First-principles data

When Bi2Si3O9 (P63/m) (at 2 GPa) is calculated with DD-RSH-CAM, the calculated band gap is 6.39 eV.